Y2ScCu9 (space group R-3m, no. 166); SevenNet-0 (machine-learned potential); lowest optical phonon at the zone centre (negative if imaginary) 48.68 cm⁻¹
CrB-type YGe, -3.6% uniaxial strain parallel to [100]; optB88-vdW; lowest optical phonon at the zone centre (negative if imaginary) 89.79 cm⁻¹